Computed values

| crystal | symmetry | method | conventional cell volume (14 atoms) [Å³] | volume per atom [Å³] |
|---|---|---|---|---|
| tetragonal Ga<sub>5</sub>Mn<sub>2</sub> | P4/mbm, tetragonal | DFT-PBEsol | 200.8 | 14.35 |